Computed values

Formula  Symmetry  Theory  Result
Ga₂Al₃PAs₄  Imm2  HSE06  unit-cell volume 448.5 Å³; number of atoms in the cell 20; volume per atom 22.43 Å³
AuCd2GaO4  Aem2  r2SCAN  unit-cell volume 483.8 Å³; number of atoms in the cell 32; volume per atom 15.12 Å³
Pd2NiPt3Si4  Amm2  r2SCAN  unit-cell volume (20 atoms) 276.2 Å³
BaMg6Al2  P4/mmm  PBEsol+D3(BJ)  unit-cell volume (9 atoms) 211.7 Å³; volume per atom 23.53 Å³
GeSi₂C₃  P3m1  optB88-vdW  unit-cell volume 133.9 Å³; number of formula units Z 2
MoTiSiGe₃  C2  PET-MAD-S 1.6 (machine-learned potential)  unit-cell volume 177.5 Å³; number of atoms in the cell 12; volume per atom 14.79 Å³
AgCu₆VMo₅O₂₄  P1  r2SCAN+U  unit-cell volume 515.0 Å³; number of formula units Z 1
Ta₃TeI₄Br₃  P3m1  r2SCAN+rVV10  unit-cell volume 330.8 Å³; number of atoms in the cell 11
ε-FeSi-type NiSi  -  PBEsol  unit-cell volume 89.24 Å³; number of atoms in the cell 8
TlMgSbBr₆  P312  SevenNet-0 (machine-learned potential)  unit-cell volume (9 atoms) 329.0 Å³; volume per atom 36.56 Å³
BaCaV₂Ni₂Sb₄  C222  r2SCAN+rVV10  unit-cell volume 467.4 Å³; number of atoms in the cell 20
K4IrO4  C2/m  r2SCAN  unit-cell volume (18 atoms) 340.6 Å³
MgPdInSn  P3m1  HSE06  unit-cell volume (Z = 1) 92.33 Å³
MgIn2Te4  Ama2  PET-OMAD-S (machine-learned potential)  unit-cell volume 962.0 Å³; number of formula units Z 4
TaIr₂B₂  Cc  r2SCAN  unit-cell volume 229.8 Å³; number of atoms in the cell 20
Ge₂WO₅  P2₁/c  r2SCAN  unit-cell volume (64 atoms) 1076 Å³
In₃Pb  Pm-3m  r2SCAN+rVV10  unit-cell volume 108.2 Å³; number of atoms in the cell 4
In2S2Se  R-3m  rev-vdW-DF2  unit-cell volume (hexagonal axes) 351.8 Å³; number of formula units Z 3
PoTeSe4  P2/m  r2SCAN+rVV10  unit-cell volume (Z = 2) 343.9 Å³; volume per atom 28.66 Å³
Hf₆ZrTaN₈  Fmm2  MACE-MPA-0 (machine-learned potential)  unit-cell volume (Z = 4) 740.6 Å³; volume per atom 11.57 Å³
Ca6CuZn5  Cmmm  r2SCAN  unit-cell volume (Z = 2) 575.8 Å³; volume per atom 23.99 Å³
AuAlTe₂  P3m1  PBEsol  unit-cell volume (Z = 1) 120.9 Å³
RuGe₈Te₂  P-3m1  r2SCAN  unit-cell volume 261.5 Å³; number of formula units Z 1
Tl5S2I  P4/mbm  r2SCAN+rVV10  unit-cell volume 510.2 Å³; number of atoms in the cell 16; volume per atom 31.89 Å³
marcasite-type OsP₂  Pnnm  PBEsol  unit-cell volume 87.32 Å³; number of formula units Z 2
CoIrGe2  Pmc21  SevenNet-l3i5 (machine-learned potential)  unit-cell volume 115.9 Å³; number of atoms in the cell 8
MoIn₃₁Sn₁₆SbTe₁₅  P1  r2SCAN+rVV10  unit-cell volume (Z = 1) 2278 Å³; volume per atom 35.60 Å³
Ti₃InN  R-3m  PBEsol  unit-cell volume (hexagonal axes, Z = 3) 214.5 Å³; volume per atom 14.30 Å³
Ni₃Ag₆Sn₂Bi  P3m1  PBEsol  unit-cell volume 204.1 Å³; number of formula units Z 1
LiNbOH₃  P-1  PBE  unit-cell volume (Z = 2) 124.5 Å³
Sr3SnS  Pm-3m  r2SCAN  unit-cell volume (Z = 1) 180.0 Å³
Hf₂V₃Rh  R-3m  PBEsol  unit-cell volume (hexagonal axes, 18 atoms) 283.4 Å³; volume per atom 15.74 Å³